| Crystal | Functional | Remark | Result |
|---|---|---|---|
| hexagonal terbium(0001)/rock-salt indium monotelluride (100) | r2SCAN+rVV10 | - | work of separation 2.38 J m-2; minimum distance across the interface d_min 3.07 Å; contact potential difference Φ(film) − Φ(substrate) -1.08 eV |
| trigonal CaCd2Sb2(0001)/β-SiB3(110) | r2SCAN+rVV10 | - | work of separation 1.46 J m-2; minimum distance across the interface d_min 2.24 Å; interface dipole potential step ΔV -0.59 eV |
| cubic lead titanate (110)/rhombohedral NaInSe2(10-14) | r2SCAN+rVV10 | - | work of separation 0.776 J m-2; minimum distance across the interface d_min 2.22 Å; interface dipole potential step ΔV -0.329 eV |
| Pm-3m LaSn3(111) on P63/mmc BN(0001) | r2SCAN+rVV10 | this method failed a lab check: work of separation | work of separation 0.357 J m-2 |
| cubic LaRh2(111)/foordite tin niobate (100) | r2SCAN+rVV10 | this method failed a lab check: work of separation | work of separation 2.96 J m-2 |
| Cmc21 Al4CO4(010) on C2/m Ga2O3(100) | r2SCAN+rVV10 | - | work of separation 0.864 J m-2; minimum distance across the interface d_min 1.98 Å; interface dipole potential step ΔV 0.0184 eV |
| L10 platinum manganese (001)/tetragonal InGaAs2(001) [zincblende (100)] | r2SCAN+rVV10 | this method failed a lab check: work of separation | work of separation 1.79 J m-2 |
| orthorhombic Rb2PtS2(011)/cubic sodium chloride (100), fit 3 | r2SCAN+rVV10 | - | work of separation 0.270 J m-2; minimum distance across the interface d_min 2.98 Å; interface dipole potential step ΔV -0.861 eV |
| cubic rubidium oxide (100)/orthorhombic rubidium trisulfide (010) | r2SCAN+rVV10 | - | work of separation 0.557 J m-2; minimum distance across the interface d_min 2.79 Å; interface dipole potential step ΔV -0.867 eV |
| Fm-3m GeTe(100) on P-4m2 AlGaAs2(100) [zincblende (110)] | r2SCAN+rVV10 | - | work of separation 0.72 J m-2; minimum distance across the interface d_min 2.53 Å; interface dipole potential step ΔV -0.88 eV |
| cubic gallium arsenide (110)/rhombohedral LaCuO2(01-12), fit 2 | r2SCAN+rVV10 | - | work of separation 0.627 J m-2; minimum distance across the interface d_min 1.91 Å; interface dipole potential step ΔV 1.09 eV |
| α-W(100)/pyrite-type palladium diarsenide (100) | r2SCAN+rVV10 | - | work of separation 3.89 J m-2; minimum distance across the interface d_min 2.52 Å; contact potential difference Φ(film) − Φ(substrate) -0.508 eV |
| cubic sodium chloride (100)/titanium dioxide (100) (P4_2/mnm), fit 3 | r2SCAN+rVV10 | - | work of separation 0.263 J m-2; minimum distance across the interface d_min 2.39 Å; interface dipole potential step ΔV -0.516 eV |
| iridium(001) bonded to fluorite-type ceria(110) | r2SCAN+rVV10 | this method failed a lab check: a work of adhesion's change between two substrates | work of separation 2.11 J m-2; metal–substrate work of adhesion W_a (not exceeding 2σ_metal) 2.11 J m-2; contact angle (CA) 114 deg |
| hexagonal zinc(0001)/trigonal BaMg2As2(0001) | r2SCAN+rVV10 | this method failed a lab check: work of separation | work of separation 1.02 J m-2 |
| cubic cadmium sulfide (110)/cubic potassium hexafluorosilicate (110) | r2SCAN+rVV10 | - | work of separation 0.33 J m-2; minimum distance across the interface d_min 2.49 Å; interface dipole potential step ΔV 0.70 eV |
| rutile iridium oxide (100)/orthorhombic Ti9Se2(010) | r2SCAN+rVV10 | - | work of separation 4.85 J m-2; minimum distance across the interface d_min 1.82 Å; contact potential difference Φ(film) − Φ(substrate) 2.11 eV |
| Fd-3m Pd13Te3(111) on Im-3m W(111) | r2SCAN+rVV10 | - | work of separation 5.14 J m-2; minimum distance across the interface d_min 2.66 Å; contact potential difference Φ(film) − Φ(substrate) 0.407 eV |
| hexagonal zinc oxide (11-20)/trigonal barium zincate (0001) | r2SCAN+rVV10 | - | work of separation 1.58 J m-2; minimum distance across the interface d_min 1.91 Å; interface dipole potential step ΔV 0.964 eV |
| Fm-3m Pt(111) on P63/mmc Re(0001), fit 2 | r2SCAN+rVV10 | - | work of separation 4.87 J m-2; minimum distance across the interface d_min 2.58 Å; contact potential difference Φ(film) − Φ(substrate) 0.789 eV |
| hexagonal Nb3Se4(10-10)/tetragonal NiSi3P4(100) | r2SCAN+rVV10 | this method failed a lab check: work of separation | work of separation 0.96 J m-2 |
| Pm-3m NiAl(111) on C2/c SrAl4O7(100) | r2SCAN+rVV10 | this method failed a lab check: work of separation | work of separation 0.93 J m-2 |
| monoclinic Ag2SiS3(001)/cubic barium zirconate (100) | r2SCAN+rVV10 | - | work of separation 0.69 J m-2; minimum distance across the interface d_min 2.46 Å; interface dipole potential step ΔV 1.39 eV |
| rutile iridium oxide (110)/tetragonal HgCdTe2(001) [zincblende (100)] | r2SCAN+rVV10 | this method failed a lab check: work of separation | work of separation 1.27 J m-2 |
| Fm-3m Pt(100) on Cmcm VB(010) | r2SCAN+rVV10 | - | work of separation 5.74 J m-2; minimum distance across the interface d_min 2.30 Å; contact potential difference Φ(film) − Φ(substrate) 1.79 eV |
| α-Al(110)/cubic lanthanum dihydride (111) | r2SCAN+rVV10 | - | work of separation 1.36 J m-2; minimum distance across the interface d_min 1.90 Å; contact potential difference Φ(film) − Φ(substrate) 1.59 eV |
| orthorhombic Sr3Sn2O7(100)/cubic aluminum arsenide (100) | r2SCAN+rVV10 | - | work of separation 1.47 J m-2; minimum distance across the interface d_min 1.78 Å; interface dipole potential step ΔV -3.56 eV |
| tetragonal Ba2ZrO4(001)/tetragonal InGaAs2(001) [zincblende (100)] | r2SCAN+rVV10 | - | work of separation 1.08 J m-2; minimum distance across the interface d_min 1.90 Å; interface dipole potential step ΔV -2.92 eV |
| zinc-blende zinc telluride (110)/α-SrTa2O6(001) | r2SCAN+rVV10 | - | work of separation 0.460 J m-2; minimum distance across the interface d_min 2.06 Å; interface dipole potential step ΔV 0.751 eV |
| orthorhombic phosphorus(010)/rhombohedral bismuth selenide (0001) | r2SCAN+rVV10 | - | work of separation 0.29 J m-2; minimum distance across the interface d_min 3.37 Å; interface dipole potential step ΔV -0.12 eV |
| Pa-3 PdAs2(100) on I41/amd HfSiO4(110) | r2SCAN+rVV10 | this method failed a lab check: work of separation | work of separation 0.383 J m-2 |
| orthorhombic tin sesquisulfide (101)/cubic aluminum phosphide (110) | r2SCAN+rVV10 | - | work of separation 0.288 J m-2; minimum distance across the interface d_min 2.87 Å; interface dipole potential step ΔV -0.313 eV |